The (0 0 1) facet of Fe$_5$SiB$_2$ (I4/mcm, tetragonal) was studied in r²SCAN, where its r2SCAN energy change on adsorption of H$_2$ without dissociation equals -0.29 eV.
Within r²SCAN, the (1 1 0) facet of AlTi$_2$O$_5$ (Cmcm, orthorhombic) is found to have a r2SCAN energy change on adsorption of H$_2$ without dissociation of -0.16 eV.